At the DFT-r2SCAN level, a (010)-oriented surface of sodium gallium hydride (space group Cmcm) (outermost layer 2 H, subsurface NaGa) shows a tensile surface stress averaged over directions of 0.3 N/m.
At the DFT-r2SCAN level, a (001)-oriented surface of Rh8Sr3B6 (space group Fmmm) (outermost layer half a plane of Rh, subsurface Sr) shows a tensile surface stress averaged over directions of 1.1 N/m.
According to DFT-r2SCAN, the (110) surface of CsCl-type LaHg (space group Pm-3m) (ending in LaHg over LaHg) has a tensile surface stress averaged over directions of 1.5 N/m.
According to DFT-r2SCAN, a (10-10)-oriented surface of TlGd2 (space group P63/mmc) (outermost layer half a plane of Gd, subsurface GdTl) has a tensile surface stress averaged over directions of 0.8 N/m.